When FeNi (space group Fd-3m) is calculated with DFT (r2SCAN), the unit-cell volume (16 atoms) is 179.2 Å³.
When AgS (space group F-43m) is calculated with DFT-PBEsol, the unit-cell volume (Z = 4) is 173.9 Å³.
When Fe<sub>2</sub>LaBaO<sub>5</sub> (space group No. 123) is calculated with DFT (r2SCAN) (remark: doubtful), the unit-cell volume is 121.8 Å³ and the number of formula units Z is 1.
When PbO (space group Im-3) is calculated with hybrid DFT (HSE06), the unit-cell volume (48 atoms) is 1368 Å³.
We ran rev-vdW-DF2 on NbAsBr (space group No. 156) and found that its unit-cell volume (3 atoms) is 67.65 Å³.
When BeZnBr<sub>7</sub>Cl (space group No. 15) is calculated with r2SCAN+rVV10, the unit-cell volume is 2441 Å³, the number of formula units Z is 8 and the volume per atom is 30.51 Å³.
When ZnPb<sub>2</sub>SeTe<sub>2</sub> (space group No. 119) is calculated with HISS, the unit-cell volume is 452.2 Å³ and the number of atoms in the cell is 12.
When Zn<sub>8</sub>S<sub>6</sub>SeTe (space group No. 8) is calculated with DFT-PBE, the unit-cell volume (32 atoms) is 696.4 Å³.
We ran r2SCAN+rVV10 on Mg2GaSbO6 (space group R3) and found that its unit-cell volume (hexagonal axes) is 308.7 Å³, its number of formula units Z is 3 and its volume per atom is 10.29 Å³.
When VS (space group No. 187) is calculated with DFT (r2SCAN), the unit-cell volume (2 atoms) is 26.30 Å³.
We ran hybrid DFT (HSE06) on ordered In<sub>0.2</sub>Al<sub>0.8</sub>P (space group No. 82) and found that its unit-cell volume is 428.3 Å³ and its number of atoms in the cell is 20.
We ran DFT-PBE on Ir<sub>2</sub>SrSi<sub>2</sub> (space group No. 139) and found that its unit-cell volume (Z = 2) is 180.3 Å³.
When Mn<sub>2</sub>ScSi<sub>2</sub> (space group No. 139) is calculated with SCAN+rVV10, the unit-cell volume (Z = 2) is 144.6 Å³.
When ZnErCsSe<sub>3</sub> (space group No. 63) is calculated with hybrid DFT (HSE06), the unit-cell volume (24 atoms) is 729.8 Å³.
When Pt<sub>2</sub>YSr (space group No. 38) is calculated with PET-MAD-S 1.6 (machine-learned potential), the unit-cell volume is 192.2 Å³, the number of formula units Z is 2 and the volume per atom is 24.03 Å³.
We ran DFT (r2SCAN) on beta-NiMn and found that its unit-cell volume (Z = 1) is 24.92 Å³.